crystal  space group  system  functional  remark  result  measured
monoclinic P2 Sb1  C2/m  -  r2SCAN+rVV10  -  Re(ε) at 633 nm 11; imaginary permittivity ε″ at 633 nm 9.9  -
ZnRh2O4 spinel  -  -  DFT (r2SCAN)  -  electron effective mass 0.59 m₀  -
monoclinic O11 Ru4 Sr4  Pm  -  DFT (r2SCAN)  -  mean net atomic charge of Sr from Bader analysis 1.61 e; mean net atomic charge of Ru from Bader analysis 1.59 e; mean net atomic charge of O from Bader analysis -1.16 e  -
tetragonal Bi1 Co2 Y5  I4/mcm  -  DFT (r2SCAN)  -  Y–Co nearest-neighbor distance 2.87 Å; Y–Bi nearest-neighbor distance 3.32 Å  -
triclinic C4H14F6N8S2Si  P-1  -  r2SCAN+rVV10  -  convex hull distance ΔE_hull 40 meV atom⁻¹; atomization energy per atom 4.30 eV atom⁻¹; ρ_calc 1.91 g cm⁻³  -
ZnS1−xSex (x = 0.75)/In0.25Al0.5Ga0.25P heterostructure, (110) orientation, at the in-plane lattice constant of GaAs0.625P0.375  -  -  HSE06+SOC  -  band offset VBM(ZnS0.25Se0.75) − VBM(In0.25Al0.5Ga0.25P) -0.385 eV; theoretical energy gap of ZnS0.25Se0.75 2.508 eV; theoretical energy gap of In0.25Al0.5Ga0.25P 2.181 eV  -
WSeS  P-6m2  -  r2SCAN+rVV10  -  shear modulus 40.8 GPa; Young's modulus (Y) 98.5 GPa; Poisson ratio (ν) 0.21; ρ_calc 8.44 g cm⁻³; modulus of hydrostatic compression 39.9 GPa; Ranganathan–Ostoja-Starzewski anisotropy index 5.4  -
Ca2Fe2Si2C  C2/m  -  DFT (r2SCAN)  -  average Bader volume of Ca 12.9 Å^3; average Bader volume of Fe 14.3 Å^3; average Bader volume of Si 21.6 Å^3; average Bader volume of C 14.5 Å^3  -
monoclinic Al2 O4 Pb1  Cm  -  DFT (r2SCAN)  -  ρ_calc 5.62 g cm⁻³; atomization energy per atom 5.72 eV atom⁻¹  Al2 O4 Pb1 (P21): density 5640 kg/m³
rhombohedral Ga2 P2 Sr1  R-3m  -  DFT (r2SCAN)  -  lowest zone-centre optic mode frequency (negative when imaginary) 87.55 cm^-1  -
orthorhombic Au3 In1 Pd2  Fddd  Ga-on-In substitution (GaIn), 16.7% Ga-doped  DFT (r2SCAN)  -  length of lattice vector a 5.802 Å; lattice parameter b 8.102 Å; unit-cell parameter c 17.20 Å; average distance from the impurity site to the 12 nearest atoms 2.840 Å; ΔV_atom/V_atom -0.767 %  -
orthorhombic Ag2 Cu1 F5  Pbam  -  r2SCAN+U  -  magnetisation μ_0M 0.24 T; P(E_F) -100 %  -
orthorhombic Se1 Zr2  Pnnm  for T = 600 K  DFT (r2SCAN)  metallic, and in good metals electrons carry most of the heat; the lattice part leaves out scattering by electrons, so may be too high  κ_ph 3.0 W/(m K); monoisotopic lattice thermal conductivity 3.1 W/(m K); phonon thermal conductivity κ_ph in grains of size 100 nm 2.5 W/(m K); thermal diffusivity due to phonons 1.5 mm²/s; constant-volume heat capacity 2.01 MJ/(m³ K); heat-capacity-weighted anharmonic linewidth-to-frequency ratio in percent 1.1  -
hexagonal Cs2 Ni3 S4  P6_3/mmc  S monovacancy (VS), 4e site at (0, 0, 0.15), most favorable growth conditions for the defect  r2SCAN+rVV10 with HSE06 band edges  -  midgap formation energy 1.15 eV  -
Y3RhGa3Si2  P-62m  -  SevenNet-0 (machine-learned potential)  -  single-crystal elastic constant C44 37.64 GPa; polycrystalline Poisson's ratio ν (Hill average) 0.378; longitudinal sound velocity v_l (polycrystalline) 4.397 km/s; transverse sound velocity v_t of the polycrystalline aggregate 1.951 km/s; Debye temperature (elastic) 243.8 K  -
cubic H6 K2 Pd1  Fm-3m  -  HSE06+BSE  -  index of refraction n at a wavelength of 589 nm accounting for electron-hole attraction 2.021  -
orthorhombic Ge2 In1 La4 Sn1 Zn4  Imm2  -  TM  doubtful: it includes the strain energy of another functional's geometry  energy relative to the composition-weighted average of La2Zn2GeSn and La2Zn2GeIn in their P-6m2 forms 4.648 meV atom⁻¹  -
monoclinic Al1 C1 K2 O7 P1  P2_1/m  -  DFT (r2SCAN)  -  average volume per atom 14.0 Å³/atom  -
rhombohedral La1 Li3 Se3  R-3  -  DFT (r2SCAN)  -  convex hull distance ΔE_hull 26 meV atom⁻¹; atomization energy per atom 4.05 eV atom⁻¹; ρ_calc 3.90 g cm⁻³  -
NbCuGa  P21/m  -  DFT (r2SCAN)  -  electric field gradient V_zz at Nb -7.84 ×10²¹ V/m²; Nb quadrupolar asymmetry parameter η_Q 0.04; magnitude of C_Q(Nb) 60.7 MHz; highest ν_NQR(Nb) 10.1 MHz; electric field gradient V_zz at Cu 0.41 ×10²¹ V/m²; Cu quadrupolar asymmetry parameter η_Q 0.81  -
Ag2ZnSnTe4  I-42m  -  r2SCAN+rVV10  -  average Bader volume of Ag 25.0 Å^3; average Bader volume of Zn 17.5 Å^3; average Bader volume of Sn 26.5 Å^3; average Bader volume of Te 39.7 Å^3  -
CrRh4AuGa2  P4/mmm  -  r2SCAN+SOC  -  μ_orb of Rh (spins ∥ c) 0.009 μ_B; orbital moment of Rh for a-axis magnetisation 0.011 μ_B  -
Na2CuBr4  C2/m  -  hybrid DFT (HSE06)  -  maximum absolute site-projected moment within Cu spheres 0.58 μ_B  -
monoclinic In1 Sb1 Se1  Pm  -  r2SCAN+rVV10  -  convex hull distance ΔE_hull 29 meV atom⁻¹; atomization energy per atom 3.12 eV atom⁻¹; ρ_calc 5.23 g cm⁻³; E_form (SOC) -0.407 eV atom⁻¹  -
orthorhombic B4 Ru5 Y2  Fmmm  -  DFT (r2SCAN)  -  average Bader volume of Y 14.6 Å^3; average Bader volume of Ru 16.9 Å^3; average Bader volume of B 9.1 Å^3  -
orthorhombic Au2 Cs2 Te4 Zr1  C222  -  hybrid DFT (HSE06)  -  theoretical minimum direct band gap 2.19 eV; theoretical energy gap including spin-orbit interaction 1.85 eV; theoretical minimum direct band gap with spin-orbit coupling 2.13 eV  -
tetragonal Al3 B2 Ru4  P4/mmm  -  r2SCAN+SOC  The undoped crystal's own electrons and holes change the coefficient by 10 μV/K or more up to 10²¹ per cm³ at 300 K, up to 10²¹ at 600 K and up to 10²¹ at 900 K, and the second set's often at heavier doping and lower temperature too. Those values hang on the overlap, and on giving electrons and holes the same relaxation time. r2SCAN can close a real gap. HSE06 gives these bands no gap  undoped electrical conductivity over relaxation time along the a axis at 300 K 150 ×10¹⁸ per Ω m s; undoped electrical conductivity over relaxation time along the a axis at 600 K 150 ×10¹⁸ per Ω m s; undoped electrical conductivity over relaxation time along the a axis at 900 K 140 ×10¹⁸ per Ω m s; undoped electrical conductivity over relaxation time along the c axis at 300 K 330 ×10¹⁸ per Ω m s; undoped electrical conductivity over relaxation time along the c axis at 600 K 330 ×10¹⁸ per Ω m s; undoped electrical conductivity over relaxation time along the c axis at 900 K 330 ×10¹⁸ per Ω m s  -
MnTiF6  P-1  -1% biaxial strain in the (010) plane  DFT (PBEsol)  -  average volume per atom 14.2 Å³/atom  -
Ca2YZrAs4  P2/m  -  DFT (r2SCAN)  -  mean net atomic charge of Ca from Bader analysis 1.43 e; mean net atomic charge of Y from Bader analysis 1.80 e; mean net atomic charge of Zr from Bader analysis 1.84 e; mean net atomic charge of As from Bader analysis -1.62 e  -
monoclinic Cl1 F3 Si1  P2_1  (110) slab  r2SCAN+rVV10  -  surface energy γ 0.10 J/m^2  -
Cu2ZnSnS4  Pmn21  -  AMSET without the carriers' screening of phonons (r2SCAN's bands fitted to HSE06's, with spin-orbit coupling)  -  hole mobility at 300 K (AMSET) 66 cm² V⁻¹ s⁻¹; S (AMSET, p = 10¹⁹ cm⁻³, T = 300 K) 301 μV K⁻¹; AMSET hole mobility along the second-best axis at 300 K 33 cm² V⁻¹ s⁻¹; polar optical phonon scattering rate of holes in the pure crystal at 300 K 28.2 per ps; ratio of POP to total scattering rate for holes in the pristine crystal at T = 300 K 92 %; p-type conductivity at p = 10¹⁹ cm⁻³ and 300 K (AMSET) 47 S/cm  Cu2ZnSnS4 (I-4): hole mobility 0.1 cm²/(V s) (5e+19 carriers per cm³)
BaPt2P3  P21/c  S on P's site, site 4e at 0.07 0.12 0.57  r2SCAN with HSE06 band edges  -  donor level (1+/0) above E_v 0.46 eV; donor level (1+/0) below E_c 0.01 eV  -